First-principles data

| Crystal | Symmetry | Functional | Result |
|---|---|---|---|
| cubic cesium rubidium calcium bromide Cs₄RbCa₃Br₁₂ | No. 229 | r2SCAN+rVV10 | plasma frequency 0.85 eV; root mean square (RMS) electron velocity on the Fermi surface 1.07 ×10⁵ m/s; interconnect figure of merit ρλ 77.2 ×10⁻¹⁶ Ω m² |
| orthorhombic intermetallic LaMg₄Cu₂ | No. 65 | DFT (r2SCAN) | plasma frequency 5.25 eV; root mean square (RMS) electron velocity on the Fermi surface 6.24 ×10⁵ m/s; interconnect figure of merit ρλ 11.8 ×10⁻¹⁶ Ω m²; minimum plasma energy ħω_p 4.44 eV; maximum plasma frequency 5.68 eV; ρλ product along the best axis 10.4 ×10⁻¹⁶ Ω m² |